Computed values

We ran r2SCAN on Ca3Mg2 in P4/mbm and found that its imaginary dielectric function ε$_2$ (interband only) at 0.5 eV is 69, its imaginary dielectric function ε$_2$ (interband only) at 0.75 eV is 50, its imaginary dielectric function ε$_2$ (interband only) at 1 eV is 18, its imaginary dielectric function ε$_2$ (interband only) at 1.25 eV is 8.5, its imaginary dielectric function ε$_2$ (interband only) at 1.5 eV is 5.0 and its imaginary dielectric function ε$_2$ (interband only) at 2 eV is 3.1.
We ran r2SCAN on BaGa$_3$Pd$_5$ in Cmcm and found that its imaginary dielectric function ε$_2$ (interband only) at 3 eV is 8.6 and its imaginary dielectric function ε$_2$ (interband only) at 5 eV is 4.4.
We ran r2SCAN on LaPd$_5$Sn$_2$ in Immm and found that its imaginary dielectric function ε$_2$ (interband only) at 3 eV is 14 and its imaginary dielectric function ε$_2$ (interband only) at 5 eV is 7.9.
When AmFrTe$_2$ in R$\bar{3}$m is calculated with r2SCAN+rVV10, the imaginary dielectric function ε$_2$ (interband only) at 0.5 eV is 4.2, the imaginary dielectric function ε$_2$ (interband only) at 0.75 eV is 1.9, the imaginary dielectric function ε$_2$ (interband only) at 1 eV is 1.1, the imaginary dielectric function ε$_2$ (interband only) at 1.25 eV is 1.7, the imaginary dielectric function ε$_2$ (interband only) at 1.5 eV is 1.5 and the imaginary dielectric function ε$_2$ (interband only) at 2 eV is 3.3.
When Pt$_4$Rh$_4$W in I4/mmm is calculated with r2SCAN, the imaginary dielectric function ε$_2$ (interband only) at 0.5 eV is 109, the imaginary dielectric function ε$_2$ (interband only) at 0.75 eV is 85, the imaginary dielectric function ε$_2$ (interband only) at 1 eV is 68, the imaginary dielectric function ε$_2$ (interband only) at 1.25 eV is 59, the imaginary dielectric function ε$_2$ (interband only) at 1.5 eV is 59 and the imaginary dielectric function ε$_2$ (interband only) at 2 eV is 45.
When iron platinum (FePt) in Pmma is calculated with r2SCAN, the imaginary dielectric function ε$_2$ (interband only) at 0.5 eV is 26, the imaginary dielectric function ε$_2$ (interband only) at 0.75 eV is 21, the imaginary dielectric function ε$_2$ (interband only) at 1 eV is 20, the imaginary dielectric function ε$_2$ (interband only) at 1.25 eV is 20, the imaginary dielectric function ε$_2$ (interband only) at 1.5 eV is 24 and the imaginary dielectric function ε$_2$ (interband only) at 2 eV is 28.
When SrLa4Te5 in C2/m is calculated with r2SCAN+rVV10, the imaginary dielectric function ε$_2$ (interband only) at 0.5 eV is 61, the imaginary dielectric function ε$_2$ (interband only) at 0.75 eV is 13, the imaginary dielectric function ε$_2$ (interband only) at 1 eV is 4.8, the imaginary dielectric function ε$_2$ (interband only) at 1.25 eV is 3.1, the imaginary dielectric function ε$_2$ (interband only) at 1.5 eV is 2.5 and the imaginary dielectric function ε$_2$ (interband only) at 2 eV is 3.5.
When Se$_4$TaW in P$\bar{6}$m2 is calculated with r2SCAN+rVV10, the imaginary dielectric function ε$_2$ (interband only) at 0.5 eV is 3.3, the imaginary dielectric function ε$_2$ (interband only) at 0.75 eV is 0.61, the imaginary dielectric function ε$_2$ (interband only) at 1 eV is 0.93, the imaginary dielectric function ε$_2$ (interband only) at 1.25 eV is 3.6, the imaginary dielectric function ε$_2$ (interband only) at 1.5 eV is 4.7 and the imaginary dielectric function ε$_2$ (interband only) at 2 eV is 3.7.
We ran r2SCAN on Au$_4$Mg in Imma and found that its imaginary dielectric function ε$_2$ (interband only) at 3 eV is 7.6 and its imaginary dielectric function ε$_2$ (interband only) at 5 eV is 4.7.
When BaNi2Al5 in Immm is calculated with r2SCAN, the imaginary dielectric function ε$_2$ (interband only) at 3 eV is 15 and the imaginary dielectric function ε$_2$ (interband only) at 5 eV is 6.5.
When GeScSr in P4/nmm is calculated with r2SCAN, the imaginary dielectric function ε$_2$ (interband only) at 0.5 eV is 10, the imaginary dielectric function ε$_2$ (interband only) at 0.75 eV is 9.0, the imaginary dielectric function ε$_2$ (interband only) at 1 eV is 9.8, the imaginary dielectric function ε$_2$ (interband only) at 1.25 eV is 6.7, the imaginary dielectric function ε$_2$ (interband only) at 1.5 eV is 8.3 and the imaginary dielectric function ε$_2$ (interband only) at 2 eV is 16.
When CIrY$_2$Zn in P4/mmm is calculated with r2SCAN, the imaginary dielectric function ε$_2$ (interband only) at 0.5 eV is 27, the imaginary dielectric function ε$_2$ (interband only) at 0.75 eV is 24, the imaginary dielectric function ε$_2$ (interband only) at 1 eV is 23, the imaginary dielectric function ε$_2$ (interband only) at 1.25 eV is 16, the imaginary dielectric function ε$_2$ (interband only) at 1.5 eV is 15 and the imaginary dielectric function ε$_2$ (interband only) at 2 eV is 17.
We ran r2SCAN on InPtZr$_2$ in P4/mmm and found that its imaginary dielectric function ε$_2$ (interband only) at 0.5 eV is 81, its imaginary dielectric function ε$_2$ (interband only) at 0.75 eV is 42, its imaginary dielectric function ε$_2$ (interband only) at 1 eV is 32, its imaginary dielectric function ε$_2$ (interband only) at 1.25 eV is 25, its imaginary dielectric function ε$_2$ (interband only) at 1.5 eV is 19 and its imaginary dielectric function ε$_2$ (interband only) at 2 eV is 14.
When AlGa$_2$MgPd$_4$ in R$\bar{3}$m is calculated with r2SCAN, the imaginary dielectric function ε$_2$ (interband only) at 0.5 eV is 48, the imaginary dielectric function ε$_2$ (interband only) at 0.75 eV is 18, the imaginary dielectric function ε$_2$ (interband only) at 1 eV is 6.0, the imaginary dielectric function ε$_2$ (interband only) at 1.25 eV is 2.8, the imaginary dielectric function ε$_2$ (interband only) at 1.5 eV is 1.7 and the imaginary dielectric function ε$_2$ (interband only) at 2 eV is 1.9.
We ran r2SCAN+rVV10 on Sr4Pt in Cmce and found that its imaginary dielectric function ε$_2$ (interband only) at 0.5 eV is 59, its imaginary dielectric function ε$_2$ (interband only) at 0.75 eV is 44, its imaginary dielectric function ε$_2$ (interband only) at 1 eV is 29, its imaginary dielectric function ε$_2$ (interband only) at 1.25 eV is 20, its imaginary dielectric function ε$_2$ (interband only) at 1.5 eV is 14 and its imaginary dielectric function ε$_2$ (interband only) at 2 eV is 6.9.
We ran r2SCAN on Cu$_3$F$_2$S in Imm2 and found that its imaginary dielectric function ε$_2$ (interband only) at 3 eV is 3.3 and its imaginary dielectric function ε$_2$ (interband only) at 5 eV is 5.1.
We ran r2SCAN on CaMg$_2$Zn$_6$ in P6/mmm and found that its imaginary dielectric function ε$_2$ (interband only) at 3 eV is 8.2 and its imaginary dielectric function ε$_2$ (interband only) at 5 eV is 3.6.
We ran r2SCAN on Ca$_2$CuZn in P4/mmm and found that its imaginary dielectric function ε$_2$ (interband only) at 3 eV is 7.5 and its imaginary dielectric function ε$_2$ (interband only) at 5 eV is 3.8.
We ran r2SCAN on Al$_4$Ga$_3$La$_2$Mg in P$\bar{4}$m2 and found that its imaginary dielectric function ε$_2$ (interband only) at 0.5 eV is 75, its imaginary dielectric function ε$_2$ (interband only) at 0.75 eV is 49, its imaginary dielectric function ε$_2$ (interband only) at 1 eV is 35, its imaginary dielectric function ε$_2$ (interband only) at 1.25 eV is 31, its imaginary dielectric function ε$_2$ (interband only) at 1.5 eV is 29 and its imaginary dielectric function ε$_2$ (interband only) at 2 eV is 23.
When NTi$_2$Zn in R$\bar{3}$m is calculated with r2SCAN, the imaginary dielectric function ε$_2$ (interband only) at 3 eV is 14 and the imaginary dielectric function ε$_2$ (interband only) at 5 eV is 8.7.
When La3Y2Au3 in Immm is calculated with r2SCAN, the imaginary dielectric function ε$_2$ (interband only) at 3 eV is 6.1 and the imaginary dielectric function ε$_2$ (interband only) at 5 eV is 7.2.
When MgZn$_4$Zr in P6/mmm is calculated with r2SCAN, the imaginary dielectric function ε$_2$ (interband only) at 0.5 eV is 13, the imaginary dielectric function ε$_2$ (interband only) at 0.75 eV is 12, the imaginary dielectric function ε$_2$ (interband only) at 1 eV is 13, the imaginary dielectric function ε$_2$ (interband only) at 1.25 eV is 16, the imaginary dielectric function ε$_2$ (interband only) at 1.5 eV is 15 and the imaginary dielectric function ε$_2$ (interband only) at 2 eV is 20.
We ran r2SCAN on Rb2Na(O2)4 in C2/m and found that its imaginary dielectric function ε$_2$ (interband only) at 0.5 eV is 6.7, its imaginary dielectric function ε$_2$ (interband only) at 0.75 eV is 1.3, its imaginary dielectric function ε$_2$ (interband only) at 1 eV is 2.1, its imaginary dielectric function ε$_2$ (interband only) at 1.25 eV is 1.4, its imaginary dielectric function ε$_2$ (interband only) at 1.5 eV is 0.16 and its imaginary dielectric function ε$_2$ (interband only) at 2 eV is 0.00.
We ran r2SCAN on BaCaSi$_2$ in Pmc2$_1$ and found that its imaginary dielectric function ε$_2$ (interband only) at 0.5 eV is 11, its imaginary dielectric function ε$_2$ (interband only) at 0.75 eV is 13, its imaginary dielectric function ε$_2$ (interband only) at 1 eV is 14, its imaginary dielectric function ε$_2$ (interband only) at 1.25 eV is 12, its imaginary dielectric function ε$_2$ (interband only) at 1.5 eV is 8.5 and its imaginary dielectric function ε$_2$ (interband only) at 2 eV is 15.
When GaGe$_3$Sr in P2$_1$/m is calculated with r2SCAN, the imaginary dielectric function ε$_2$ (interband only) at 0.5 eV is 3.9, the imaginary dielectric function ε$_2$ (interband only) at 0.75 eV is 9.5, the imaginary dielectric function ε$_2$ (interband only) at 1 eV is 11, the imaginary dielectric function ε$_2$ (interband only) at 1.25 eV is 13, the imaginary dielectric function ε$_2$ (interband only) at 1.5 eV is 17 and the imaginary dielectric function ε$_2$ (interband only) at 2 eV is 17.
When IrPd$_2$Zr$_3$ in Cmmm is calculated with r2SCAN, the imaginary dielectric function ε$_2$ (interband only) at 3 eV is 10 and the imaginary dielectric function ε$_2$ (interband only) at 5 eV is 13.
When Nb5V2Mo5 in C2/m is calculated with r2SCAN, the imaginary dielectric function ε$_2$ (interband only) at 0.5 eV is 116, the imaginary dielectric function ε$_2$ (interband only) at 0.75 eV is 66, the imaginary dielectric function ε$_2$ (interband only) at 1 eV is 40, the imaginary dielectric function ε$_2$ (interband only) at 1.25 eV is 32, the imaginary dielectric function ε$_2$ (interband only) at 1.5 eV is 28 and the imaginary dielectric function ε$_2$ (interband only) at 2 eV is 27.
When AgMgScZr in P4mm is calculated with r2SCAN, the imaginary dielectric function ε$_2$ (interband only) at 0.5 eV is 56, the imaginary dielectric function ε$_2$ (interband only) at 0.75 eV is 40, the imaginary dielectric function ε$_2$ (interband only) at 1 eV is 38, the imaginary dielectric function ε$_2$ (interband only) at 1.25 eV is 40, the imaginary dielectric function ε$_2$ (interband only) at 1.5 eV is 31 and the imaginary dielectric function ε$_2$ (interband only) at 2 eV is 19.
We ran r2SCAN on S$_2$SrY in P4/mmm and found that its imaginary dielectric function ε$_2$ (interband only) at 0.5 eV is 0.45, its imaginary dielectric function ε$_2$ (interband only) at 0.75 eV is 0.22, its imaginary dielectric function ε$_2$ (interband only) at 1 eV is 0.15, its imaginary dielectric function ε$_2$ (interband only) at 1.25 eV is 0.14, its imaginary dielectric function ε$_2$ (interband only) at 1.5 eV is 0.57 and its imaginary dielectric function ε$_2$ (interband only) at 2 eV is 1.0.
When Ir$_4$NaP$_{12}$ in Im$\bar{3}$ is calculated with r2SCAN, the imaginary dielectric function ε$_2$ (interband only) at 0.5 eV is 14, the imaginary dielectric function ε$_2$ (interband only) at 0.75 eV is 6.8, the imaginary dielectric function ε$_2$ (interband only) at 1 eV is 3.4, the imaginary dielectric function ε$_2$ (interband only) at 1.25 eV is 1.6, the imaginary dielectric function ε$_2$ (interband only) at 1.5 eV is 1.1 and the imaginary dielectric function ε$_2$ (interband only) at 2 eV is 1.8.
When La2BC2 in C2/m is calculated with r2SCAN, the imaginary dielectric function ε$_2$ (interband only) at 0.5 eV is 15, the imaginary dielectric function ε$_2$ (interband only) at 0.75 eV is 11, the imaginary dielectric function ε$_2$ (interband only) at 1 eV is 5.6, the imaginary dielectric function ε$_2$ (interband only) at 1.25 eV is 4.5, the imaginary dielectric function ε$_2$ (interband only) at 1.5 eV is 4.5 and the imaginary dielectric function ε$_2$ (interband only) at 2 eV is 4.3.
When Cu$_5$Pd$_4$Rh in P4/mmm is calculated with r2SCAN, the imaginary dielectric function ε$_2$ (interband only) at 3 eV is 11 and the imaginary dielectric function ε$_2$ (interband only) at 5 eV is 5.1.